{"formula": "tetragonal NbNiIr₂", "sg": "P4/mmm", "xc": "r²SCAN", "density of states at the Fermi level [per eV per atom]": 0.37}
{"formula": "trigonal Li₂CeP₂", "sg": "P3̄m1", "xc": "r2SCAN + spin-orbit coupling", "remark": "The undoped crystal's own electrons and holes change the coefficient by 10 μV/K or more up to 10¹⁸ per cm³ at 600 K and up to 10¹⁹ at 900 K, and the second set's often at heavier doping and lower temperature too. Those values hang on the gap, and on giving electrons and holes the same relaxation time. r2SCAN usually makes a gap too narrow. HSE06 gives these bands a gap of 1.36 eV", "σ/τ at zero doping and T = 600 K [×10¹⁸ per Ω m s]": 0.014, "σ/τ at zero doping and T = 900 K [×10¹⁸ per Ω m s]": 0.36}
{"formula": "monoclinic Ge₂₃O₄₄(PO₄)", "sg": "C2", "xc": "r2SCANh", "crystal density [g/cm^3]": 4.20}
{"formula": "cubic LiSrIrH₆", "sg": "F4̄3m", "xc": "r²SCAN", "distance to the convex hull [meV atom⁻¹]": 0.0, "cohesion energy [eV/atom]": 3.35, "crystal density [g/cm^3]": 4.97, "formation enthalpy with spin-orbit coupling [eV/atom]": -0.628}
{"formula": "trigonal ordered Mg₀.₅Cd₀.₅Te", "sg": "P3m1", "case": "holes", "xc": "HSE06 + spin-orbit coupling", "Seebeck coefficient α for a doping density of 1e+18/cm³ at 300 K [uV/K]": 428, "Seebeck coefficient α for a doping density of 1e+19/cm³ at 300 K [uV/K]": 242, "Seebeck coefficient α for a doping density of 1e+20/cm³ at 300 K [uV/K]": 116, "Seebeck coefficient α for a doping density of 1e+21/cm³ at 300 K [uV/K]": 32}
{"formula": "trigonal Sc₃Cu₈Ag", "sg": "P3m1", "xc": "r²SCAN", "density of states at the Fermi level [per eV per atom]": 0.68}
{"formula": "hexagonal HfWSe₂Te₂", "sg": "P6̄m2", "xc": "r2SCAN+rVV10", "lowest zone-centre optic mode frequency (negative when imaginary) [cm⁻¹]": 17.86}
{"formula": "Ca6Co3FeO12", "sg": "C2", "xc": "r2SCAN+U", "max. atomic moment [Bohr magnetons]": 3.94, "μ0M [T]": 0.00, "magnetic energy difference ΔE = E_other − EFM (lowest-energy other order) [meV per magnetic atom]": -1}
{"formula": "tetragonal FeCo₃Al₄", "sg": "P4/mmm", "xc": "r²SCAN", "11 component of the elastic stiffness tensor in Voigt notation [GPa]": 329, "12 component of the elastic stiffness tensor in Voigt notation [GPa]": 81.4, "13 component of the elastic stiffness tensor in Voigt notation [GPa]": 105, "33 component of the elastic stiffness tensor in Voigt notation [GPa]": 234, "44 component of the elastic stiffness tensor in Voigt notation [GPa]": 134, "66 component of the elastic stiffness tensor in Voigt notation [GPa]": 144}
{"formula": "LiBS2O8", "sg": "Pc", "xc": "r2SCAN shifted to the HSE06 gap", "static refractive index n(0)": 1.52, "optical permittivity ε_opt": 2.31, "index of refraction at 589 nm": 1.53, "optical birefringence (λ → ∞)": 0.006, "birefringence at 589 nm": 0.006, "Vd": 88}
{"formula": "AlCl3", "sg": "C2/m", "case": "(001) surface", "xc": "r2SCAN+rVV10", "surface energy γ [J/m²]": 0.10}
{"formula": "hexagonal Li₂O₂", "sg": "P6̄2m", "case": "Va(Li), 3g position (0.64, 0, 0.5), host decomposition products as atomic reservoirs", "xc": "r2SCAN with HSE06 band edges", "remark": "further charges may be stable", "formation energy ΔEf with the Fermi level at the center of the bandgap [eV]": -0.18}
{"formula": "monoclinic Pb₄FeSb₆S₁₄", "sg": "P2₁/c", "xc": "B3LYP", "remark": "it relaxed far from the starting structure", "calculated energy gap [eV]": 2.56}
{"formula": "rhombohedral HfGeBr₃Cl₃", "sg": "R3", "xc": "r²SCAN", "magnetic moment per atom [μB per atom]": 0.00}
{"formula": "orthorhombic PbGa₂O₄", "sg": "Ama2", "xc": "r²SCAN", "largest thickness-shear coupling k² [%]": 5.3, "maximum effective transverse piezoelectric stress constant of a clamped thin film [C/m2]": 0.56, "maximum piezoelectric energy-harvesting figure of merit (FOM) [GPa]": 2.9}
{"formula": "tetragonal YRhAg₂", "sg": "I4/mmm", "xc": "r²SCAN", "shortest Ag–Ag bond length [Å]": 2.80, "minimum Y–Rh interatomic distance [Å]": 2.80}